| Compound | Space group | Case | Functional | Remark | Result | measured |
|---|---|---|---|---|---|---|
| MnInAlF6 | P312 | - | r2SCAN+U | - | rigidity modulus 11.8 GPa; Young's modulus E 32.4 GPa; Poisson coefficient 0.37; D_calc 3.58 g/cm^3; incompressibility K 35.8 GPa; universal anisotropy index A^U 1.3 | - |
| Hf3CoGa3 | C2/m, No. 12 | - | DFT (PBEsol) | - | average DOS within approximately ±0.4 eV of the Fermi level 0.680 states/eV per atom; arithmetic mean of the Voigt and Reuss shear moduli 63.31 GPa; E_Hill 165.3 GPa; νH 0.305; polycrystalline longitudinal elastic wave velocity vl 4.470 km/s; transverse sound velocity vt of the polycrystalline aggregate 2.365 km/s | - |
| Sn2GeSe3 | P3m1, No. 156 | - | r2SCAN+rVV10 shifted to the HSE06 gap | - | RI (long-wavelength limit) 5.85; electronic part of the relative permittivity (εel) 34.2; refractive index n (λ = 589 nm) 5.47; long-wavelength birefringence 0.019; double refraction for 589 nm light 0.340; energy at which direct absorption first reaches 1 per micrometre 0.34 eV | - |
| cubic InSb(110)/cubic SiC2N4(110) interface | - | - | r2SCAN+rVV10 | - | work of separation (WoS) 0.340 J m⁻²; d_min (film–substrate) 2.25 Å; interface dipole Δ -0.0933 eV | - |
| MnSc2CrO6 | P21/c, No. 14 | - | r2SCAN+U | - | rms displacement of Cr along the a axis at 298 K 0.054 Å; b-axis RMS displacement of Cr at 298 K 0.053 Å; u_rms,∥c(Cr, 298 K) 0.057 Å; rms displacement of O along the a axis at 298 K 0.071 Å; b-axis RMS displacement of O at 298 K 0.068 Å; u_rms,∥c(O, 298 K) 0.077 Å | - |
| VPO4 | Pnma, No. 62 | - | r2SCAN+U | - | dE_g/dP -4.7 meV/GPa; calculated dE_g/d ln V 0.54 eV; slope of ln(magnetic moment) vs. ln(volume) 0.17; incompressibility K 115 GPa | - |
| Ni2Pd9Pt | P4/mmm, No. 123 | - | DFT (r2SCAN) | - | Ni local moment 1.21 μ_B; Pt local moment 0.30 μ_B | - |
| La8Ag2Ga | C2/m | - | DFT (r2SCAN) | - | spectral extent of optical hyperbolicity 0.00 eV; avg. Im ε_inter for λ from 800 to 2500 nm 53 | - |
| HgCdS2 | R-3m | - | r2SCAN+rVV10 | - | average partial charge on mercury by Bader partitioning 0.46 e; average partial charge on cadmium by Bader partitioning 1.03 e; average partial charge on sulfur by Bader partitioning -0.75 e | - |
| HP-Bi2O3 | - | - | DFT (r2SCAN) | - | ΔEf -1.25 eV/atom | Bi2O3 (P21/c): formation enthalpy = -573.9 kJ/mol |
| Ti3W2Si2C7 | R3m, No. 160 | - | mTASK | - | average DOS within approximately ±0.4 eV of the Fermi level 0.224 states/eV per atom | - |
| chalcopyrite AgTlSe2 | - | - | DFT (PBEsol) | - | min. optical phonon freq. at Γ (imag. as negative) 26.99 cm-1; κl,avg (300 K) 1.650 W/(m·K); κL (⊥ c, 300 K) 1.650 W/(m·K); κL along the c axis at room temperature 1.650 W/(m·K); isotopically pure lattice thermal conductivity κ_pure at room temperature, averaged over x, y and z 1.656 W/(m·K) | - |
| TlCuF6 | R-3, No. 148 | - | r2SCAN+U | - | D_calc 6.16 g/cm^3; formation energy with respect to competing phases 11 meV atom⁻¹ | - |
| tetragonal Sn(100)/hexagonal AlN(10-10) interface | - | - | r2SCAN+rVV10 | this method failed a lab check: work of separation | work of separation (WoS) 1.13 J m⁻² | - |
| LaCuZnSi2 | I-4m2, No. 119 | - | DFT (r2SCAN) | - | elastic stiffness constant C11 185 GPa; elastic stiffness constant C12 44.9 GPa; elastic stiffness constant C13 70.5 GPa; elastic stiffness constant C33 171 GPa; elastic stiffness constant C44 70.5 GPa; elastic stiffness constant C66 58.0 GPa | - |
| SrSnGe | P63/mmc, No. 194 | - | DFT (r2SCAN) | - | real part of the dielectric function at 633 nm 17; imaginary part of the dielectric function at 633 nm 18 | - |
| In2S3 | R-3, No. 148 | - | hybrid DFT (HSE06) | - | calculated smallest direct gap 1.56 eV; calculated band gap including spin-orbit coupling 1.41 eV | In2S3 (I41/amd): band gap = 2.1 eV; In2S3 (β, I41/amd): smallest direct gap = 2.0 eV (300 K, optical) |
| orthorhombic SnS | Pnma, No. 62 | conduction electrons | HSE06 + SOC | - | maximum S²σ/τ at 900 K for abs(S) ≥ 100 μV/K 19 ×10¹⁰ W/(m K² s) | - |
| Pt2ZnSi2 | C2/m | (110) surface, 12.4 Å film | DFT (PBEsol) | - | average DOS within approximately ±0.2 eV of the Fermi level 0.260 states/eV per atom | - |
| Na5Hf2F13 | C2/m, No. 12 | scandium incorporated on the hafnium sublattice (Sc_Hf) | r2SCAN with HSE06 band edges | further charges may be stable | emission bandwidth at room temperature for electron capture by a center of charge 0 1.05 eV | - |
| Ag2SnSbSe4 | P2/m | -2.4% biaxial strain in the (001) plane | r2SCAN+D3(BJ) | - | average DOS within approximately ±0.2 eV of the Fermi level 0.196 states/eV per atom | - |
| CaIn6Bi | Cmmm, No. 65 | - | DFT (r2SCAN) | - | real part of the dielectric function at 633 nm -29; imaginary part of the dielectric function at 633 nm 21 | - |
| Ba2PdPH | P21/m, No. 11 | - | mTASK | - | calculated E_gap 1.00 eV | - |
| W3Te4 | R-3, No. 148 | - | r2SCAN+rVV10 | - | free-carrier plasma frequency 1.11 eV; root mean square (RMS) electron velocity on the Fermi surface 2.05 ×10⁵ m/s; ρλ 90.1 ×10⁻¹⁶ Ω m²; minimum plasma frequency 0.84 eV; maximum plasma energy ħω_p 1.22 eV; resistivity scaling figure of merit ρλ for the best axis 79.8 ×10⁻¹⁶ Ω m² | - |
| Ag2Al2Te3Se | C2 | Mg on Al's site, in the growth that favours it most | r2SCAN+rVV10 with HSE06 band edges | - | formation energy with the Fermi level at midgap 0.40 eV | - |
| Bi2P4O13 | C2/c | La on Bi's site | r2SCAN with HSE06 band edges | further charges may be stable | emission bandwidth at room temperature for electron capture by a center of charge +1 0.81 eV | - |
| ScInO2 | P63/mmc, No. 194 | - | MACE-MPA-0 (machine-learned potential) | - | ΔEf -2.46 eV/atom | - |
| Ra2LuO3Cl | P4/nmm, No. 129 | - | DFT (r2SCAN) | - | calculated E_gap 3.79 eV | - |
| K2Ag3Au7 | Imm2, No. 44 | - | DFT (r2SCAN) | - | rigidity modulus 29 GPa; Young's modulus E 78 GPa | - |
| ScZr2ZnN | P4/mmm, No. 123 | - | DFT (r2SCAN) | - | R at λ = 450 nm 56 %; R at λ = 550 nm 50 %; R at λ = 633 nm 49 %; R at λ = 650 nm 48 % | - |
| SrZrSi2O7 | C2, No. 5 | - | DFT (r2SCAN) | - | bulk-to-shear modulus ratio 2.19; longitudinal acoustic velocity 7.47 km/s; vt 3.98 km/s; average sound velocity 4.45 km/s; TD 564 K; κ_min 1.6 W/(m·K) | - |
| LaHF2 | R3m, No. 160 | - | HSE06+BSE | doubtful | binding energy of the lowest zero-momentum exciton 1.495 eV; energy of the first bright exciton 4.689 eV; refractive index at 589 nm including excitonic effects 1.909 | - |